DFT results

Compound & Functional & Remark & Vibrational entropy at 300 K [k_B per atom] & Zero-point energy [meV/atom] \\
\hline
non-crystalline CH (atomic ratio C:H = 67:33, 2.654 g/cm3) & r²SCAN+rVV10 & a learned potential made the glass; the glass is under strong stress & 0.378 & 229 \\
non-crystalline Ta0.65Al0.27Hf0.08O2.19 & r²SCAN+rVV10 & a learned potential made the glass & 2.26 & 76.0 \\
amorphous Si58Sr35Ba7 oxide & r²SCAN+rVV10 & a learned potential made the glass & 2.32 & 84.5 \\
non-crystalline Al0.41Si0.26Mg0.19Sr0.14O1.47 & r²SCAN+rVV10 & a learned potential made the glass & 1.91 & 87.5 \\
non-crystalline Ta0.5Bi0.26Nb0.24O2.24 & r²SCAN+rVV10 & a learned potential made the glass & 2.66 & 67.1 \\
non-crystalline Hf0.5Lu0.3La0.12Si0.08O1.79 & r²SCAN+rVV10 & a learned potential made the glass & 2.59 & 65.7 \\
a-W0.53Y0.47 & DFT-r2SCAN & a learned potential made the glass; the alloy has partly unmixed & 5.02 & 22.4 \\
amorphous Fe73B14Si13 & DFT-r2SCAN & a learned potential made the glass & 2.96 & 49.1 \\
non-crystalline Se0.37Ge0.34As0.29 & r²SCAN+rVV10 & a learned potential made the glass & 4.64 & 28.1 \\
amorphous Fe68P19B13 & DFT-r2SCAN & a learned potential made the glass & 3.05 & 48.2 \\
amorphous Si51B49 oxide & r²SCAN+rVV10 & a learned potential made the glass; the cells have voids & 1.67 & 117 \\
amorphous Fe67B22C6Ta5 & DFT-r2SCAN & a learned potential made the glass & 2.84 & 52.7 \\